Computed values

amorphous In75Hf25 oxide
functional: r2SCAN with HSE06's shift
remark: a learned potential made the glass
index of refraction at 633 nm: 2.097

non-crystalline ZnO-In<sub>2</sub>O<sub>3</sub> (molar ratio 72.6:27.4)
functional: r2SCAN with HSE06's shift
remark: a learned potential made the glass
index of refraction at 633 nm: 2.178

non-crystalline In<sub>2</sub>O<sub>3</sub>–HfO<sub>2</sub> (88.7 mol% In<sub>2</sub>O<sub>3</sub>, 11.3 mol% HfO<sub>2</sub>)
functional: r2SCAN with HSE06's shift
remark: a learned potential made the glass
index of refraction at 633 nm: 2.137

non-crystalline H<sub>23</sub>N<sub>35</sub>Si<sub>42</sub> (density 2.465 g/cm³)
functional: r2SCAN with HSE06's shift
remark: a learned potential made the glass; this method failed a lab check: refractive index
index of refraction at 633 nm: 2.395

non-crystalline ZnO–Ga<sub>2</sub>O<sub>3</sub>–SnO<sub>2</sub>–In<sub>2</sub>O<sub>3</sub> (67.5 mol% ZnO, 13 mol% Ga<sub>2</sub>O<sub>3</sub>, 14.2 mol% SnO<sub>2</sub>, 5.3 mol% In<sub>2</sub>O<sub>3</sub>)
functional: r2SCAN with HSE06's shift
remark: a learned potential made the glass
index of refraction at 633 nm: 2.040

non-crystalline In<sub>2</sub>O<sub>3</sub>-Ga<sub>2</sub>O<sub>3</sub>-SnO<sub>2</sub> (molar ratio 72.6:16:11.3)
functional: r2SCAN with HSE06's shift
remark: a learned potential made the glass
index of refraction at 633 nm: 2.107

non-crystalline In<sub>2</sub>O<sub>3</sub>-SnO<sub>2</sub>-Ga<sub>2</sub>O<sub>3</sub> (molar ratio 77.3:18.2:4.5)
functional: r2SCAN with HSE06's shift
remark: a learned potential made the glass
index of refraction at 633 nm: 2.134

non-crystalline In<sub>2</sub>O<sub>3</sub>-Ga<sub>2</sub>O<sub>3</sub> (molar ratio 57:43)
functional: r2SCAN with HSE06's shift
remark: a learned potential made the glass
index of refraction at 633 nm: 2.025

amorphous In37Sn32Ga31 oxide
functional: r2SCAN with HSE06's shift
remark: a learned potential made the glass
index of refraction at 633 nm: 2.043

amorphous Sn61Ga22Zn17 oxide
functional: r2SCAN with HSE06's shift
remark: a learned potential made the glass
index of refraction at 633 nm: 2.051

non-crystalline SnO<sub>2</sub>–In<sub>2</sub>O<sub>3</sub>–Al<sub>2</sub>O<sub>3</sub> (87 mol% SnO<sub>2</sub>, 9.6 mol% In<sub>2</sub>O<sub>3</sub>, 3.4 mol% Al<sub>2</sub>O<sub>3</sub>)
functional: r2SCAN with HSE06's shift
remark: a learned potential made the glass
index of refraction at 633 nm: 2.067

amorphous B62H38 at 1.888 g/cm³
functional: r2SCAN with HSE06's shift
remark: a learned potential made the glass; this method failed a lab check: refractive index
index of refraction at 633 nm: 2.742